Computed values

| Formula | Symmetry | Method | Result |
|---|---|---|---|
| orthorhombic Ge4SiSn3 | Amm2 | r2SCAN+rVV10+SOC | unit-cell volume 425.4 Å³; number of formula units Z 2; volume per atom 26.59 Å³ |
| Ba3BeN2Se | P4/mmm | LAK | unit-cell volume (7 atoms) 185.0 Å³; volume per atom 26.43 Å³ |
| cubic Mo2Ru | Fd-3m | PBEsol | unit-cell volume (24 atoms) 364.7 Å³; volume per atom 15.19 Å³ |
| In2GaAl2Sb5 | I-4m2 | PET-OMAD-S+D3(BJ) (machine-learned potential) | unit-cell volume 600.3 Å³; number of formula units Z 2 |
| Sr2Si5N8 | Pmn21 | r2SCAN | unit-cell volume (30 atoms) 363.9 Å³ |
| tetragonal AlHf2 | I4/mcm | PBEsol | unit-cell volume 237.4 Å³; number of atoms in the cell 12 |
| Cu2HgSiS4 | Pmn21 | HSE06 | unit-cell volume (Z = 2) 312.6 Å³ |
| monoclinic Nb2O9Pb3Zr | Pm | LDA | unit-cell volume 200.1 Å³; number of formula units Z 1; volume per atom 13.34 Å³ |
| rhombohedral Mg6Se3Te4Zn | R3m | AM05 | unit-cell volume (hexagonal axes) 1261 Å³; number of atoms in the cell 42 |
| HfMoSn | I4mm | HSE06 | unit-cell volume (6 atoms) 114.5 Å³; volume per atom 19.08 Å³ |
| rhombohedral C2EuO6Sr | R3m | r2SCAN+rVV10 | unit-cell volume (hexagonal axes, 30 atoms) 372.0 Å³ |
| rhombohedral PtS2Se2Zr | R-3m | r2SCAN+D4 | unit-cell volume (hexagonal axes) 418.5 Å³; number of formula units Z 3; volume per atom 23.25 Å³ |